First-principles data

ordered AlP0.5As0.5 (#156), pressure: 1 GPa
functional: GGA-PBEsol
wavenumber of the lowest-lying optical phonon at the Brillouin zone centre (negative if imaginary): 80.39 cm⁻¹
direction-averaged lattice contribution to the thermal conductivity at room temperature: 44.35 W/m-K
in-plane (⊥ c) lattice thermal conductivity at room temperature: 48.70 W/m-K
c-axis lattice thermal conductivity at room temperature: 35.65 W/m-K
mean phonon thermal conductivity κph at room temperature, excluding phonon-isotope scattering: 44.35 W/m-K